Simulation summary

- cubic perovskite AgMgF3 [Pm-3m]: r2SCAN meta-GGA elastic tensor component C11 169 GPa, elastic tensor component C12 54.8 GPa, elastic tensor component C44 37.5 GPa
- tetragonal AgCu₂AsTe₄ [I4̄2m], biaxial ε∥ = -0.8%, (001) plane: DFT (PBEsol) wavenumber of the lowest-lying optical phonon at the Brillouin zone centre (negative if imaginary) 37.81 1/cm
- tetragonal V₈Au [I4/mmm], biaxial ε∥ = -1%, (001) plane: DFT (PBEsol) (remark: without LO-TO splitting) ω_max(Γ) 346 1/cm
- Ca2Pt2InGe3 [Cm]: r2SCAN meta-GGA elastic tensor component C46 1.0 GPa